Simulation summary

| formula | space group | theory | remark | result |
|---|---|---|---|---|
| SrYCuSe₃ | No. 63 | HSE06 + SOC | - | undoped conductivity over relaxation time (900 K) 5.4e-05 ×10¹⁸ per Ω m s |
| CaCu2Si2 | I4/mmm | r2SCAN + SOC | The undoped crystal's own electrons and holes change the coefficient by 10 μV/K or more up to 10²¹ per cm³ at 300 K, up to 10²¹ at 600 K and up to 10²¹ at 900 K, and the second set's often at heavier doping and lower temperature too. Those values hang on the overlap, and on giving electrons and holes the same relaxation time. r2SCAN can close a real gap | undoped conductivity over relaxation time (a, 300 K) 630 ×10¹⁸ per Ω m s; undoped conductivity over relaxation time (a, 600 K) 630 ×10¹⁸ per Ω m s; undoped conductivity over relaxation time (a, 900 K) 630 ×10¹⁸ per Ω m s; undoped conductivity over relaxation time (c, 300 K) 890 ×10¹⁸ per Ω m s; undoped conductivity over relaxation time (c, 600 K) 880 ×10¹⁸ per Ω m s; undoped conductivity over relaxation time (c, 900 K) 880 ×10¹⁸ per Ω m s |
| Hf₂Pd₂AlBi | No. 122 | r2SCAN + SOC | The undoped crystal's own electrons and holes change the coefficient by 10 μV/K or more up to 10¹⁹ per cm³ at 600 K and up to 10²⁰ at 900 K, and the second set's often at heavier doping and lower temperature too. Those values, of which some even have their sign reversed, hang on the gap, and on giving electrons and holes the same relaxation time. HSE06 gives these bands a gap of 0.56 eV | undoped conductivity over relaxation time (a, 300 K) 0.00056 ×10¹⁸ per Ω m s; undoped conductivity over relaxation time (a, 600 K) 0.13 ×10¹⁸ per Ω m s; undoped conductivity over relaxation time (a, 900 K) 1.0 ×10¹⁸ per Ω m s; undoped conductivity over relaxation time (c, 300 K) 0.00031 ×10¹⁸ per Ω m s; undoped conductivity over relaxation time (c, 600 K) 0.089 ×10¹⁸ per Ω m s; undoped conductivity over relaxation time (c, 900 K) 0.78 ×10¹⁸ per Ω m s |
| Zr₂TiNi₃PdAs₄ | No. 6 | r2SCAN + SOC | The undoped crystal's own electrons and holes change the coefficient by 10 μV/K or more up to 10²⁰ per cm³ at 300 K, up to 10²¹ at 600 K and up to 10²¹ at 900 K, and the second set's often at heavier doping and lower temperature too. Those values, of which some even have their sign reversed, hang on the overlap, and on giving electrons and holes the same relaxation time. r2SCAN can close a real gap. HSE06 gives these bands no gap | undoped conductivity over relaxation time (third, 300 K) 8.6 ×10¹⁸ per Ω m s; undoped conductivity over relaxation time (third, 600 K) 12 ×10¹⁸ per Ω m s; undoped conductivity over relaxation time (third, 900 K) 14 ×10¹⁸ per Ω m s |
| TlAgI₂ | No. 140 | HSE06 + SOC | - | undoped conductivity over relaxation time (a, 900 K) 7.4e-05 ×10¹⁸ per Ω m s; undoped conductivity over relaxation time (c, 900 K) 0.00013 ×10¹⁸ per Ω m s |
| BiInS₂ | No. 12 | r2SCAN + SOC | The undoped crystal's own electrons and holes change the coefficient by 10 μV/K or more up to 10²⁰ per cm³ at 300 K, up to 10²⁰ at 600 K and up to 10²⁰ at 900 K, and the second set's often at heavier doping and lower temperature too. Those values hang on the overlap, and on giving electrons and holes the same relaxation time. r2SCAN can close a real gap. HSE06 gives these bands no gap | undoped conductivity over relaxation time (300 K) 32 ×10¹⁸ per Ω m s; undoped conductivity over relaxation time (600 K) 34 ×10¹⁸ per Ω m s; undoped conductivity over relaxation time (900 K) 38 ×10¹⁸ per Ω m s |
| LiNdGe | No. 189 | r2SCAN + SOC | The undoped crystal's own electrons and holes change the coefficient by 10 μV/K or more up to 10²⁰ per cm³ at 300 K, up to 10²⁰ at 600 K and up to 10²¹ at 900 K, and the second set's often at heavier doping and lower temperature too. Those values, of which some even have their sign reversed, hang on the overlap, and on giving electrons and holes the same relaxation time. r2SCAN can close a real gap. In the DFT code and without spin-orbit coupling, HSE06 gives these bands no gap | undoped conductivity over relaxation time (a, 300 K) 2.1 ×10¹⁸ per Ω m s; undoped conductivity over relaxation time (a, 600 K) 4.1 ×10¹⁸ per Ω m s; undoped conductivity over relaxation time (a, 900 K) 6.1 ×10¹⁸ per Ω m s; undoped conductivity over relaxation time (c, 300 K) 11 ×10¹⁸ per Ω m s; undoped conductivity over relaxation time (c, 600 K) 23 ×10¹⁸ per Ω m s; undoped conductivity over relaxation time (c, 900 K) 37 ×10¹⁸ per Ω m s |
| Sb₂OSe₂ | No. 12 | HSE06 + SOC | - | undoped conductivity over relaxation time (900 K) 0.0064 ×10¹⁸ per Ω m s |
| BaP₁₀ | No. 36 | r2SCAN + SOC | - | undoped conductivity over relaxation time (900 K) 0.0015 ×10¹⁸ per Ω m s |
| Ga₂GeS | No. 122 | r2SCAN + SOC | The undoped crystal's own electrons and holes change the coefficient by 10 μV/K or more up to 10¹⁸ per cm³ at 900 K, and the second set's often at heavier doping and lower temperature too. Those values hang on the gap, and on giving electrons and holes the same relaxation time. r2SCAN usually makes a gap too narrow. HSE06 gives these bands a gap of 1.54 eV | undoped conductivity over relaxation time (900 K) 0.0068 ×10¹⁸ per Ω m s |
| RuPSe | No. 14 | r2SCAN + SOC | The undoped crystal's own electrons and holes change the coefficient by 10 μV/K or more up to 10¹⁹ per cm³ at 600 K and up to 10²⁰ at 900 K, and the second set's often at heavier doping and lower temperature too. Those values hang on the gap, and on giving electrons and holes the same relaxation time. r2SCAN usually makes a gap too narrow. HSE06 gives these bands a gap of 0.81 eV | undoped conductivity over relaxation time (third, 300 K) 0.0017 ×10¹⁸ per Ω m s; undoped conductivity over relaxation time (third, 600 K) 0.11 ×10¹⁸ per Ω m s; undoped conductivity over relaxation time (third, 900 K) 0.64 ×10¹⁸ per Ω m s |
| Sb2Se3 | C2/m | r2SCAN + SOC | The undoped crystal's own electrons and holes change the coefficient by 10 μV/K or more up to 10¹⁸ per cm³ at 600 K and up to 10¹⁹ at 900 K, and the second set's often at heavier doping and lower temperature too. Those values, of which some even have their sign reversed, hang on the gap, and on giving electrons and holes the same relaxation time. r2SCAN usually makes a gap too narrow. HSE06 gives these bands a gap of 0.75 eV | undoped conductivity over relaxation time (best conducting, 300 K) 6.4e-05 ×10¹⁸ per Ω m s; undoped conductivity over relaxation time (best conducting, 600 K) 0.051 ×10¹⁸ per Ω m s; undoped conductivity over relaxation time (best conducting, 900 K) 0.72 ×10¹⁸ per Ω m s; undoped conductivity over relaxation time (second, 300 K) 6e-05 ×10¹⁸ per Ω m s; undoped conductivity over relaxation time (second, 600 K) 0.043 ×10¹⁸ per Ω m s; undoped conductivity over relaxation time (second, 900 K) 0.51 ×10¹⁸ per Ω m s |